## BiRhRuO6 (No. 102)
DFT (r2SCAN) results
modulus of the Ru atomic spin moment with SO coupling: 1.03 μ_B

## Bi2Cu5B4O14 (No. 2)
r2SCAN+U results
modulus of the Cu atomic spin moment with SO coupling: 0.70 μ_B
net spin moment μS from a spin-orbit calculation: 1.00 μB per formula unit